Simulation summary

| formula | functional | work of separation (WoS) [J m-2] | smallest cross-interface atomic separation [Å] |
|---|---|---|---|
| Ba2ZnAs2(010) on PbTe(110) | r2SCAN+rVV10 | 0.62 | 2.77 |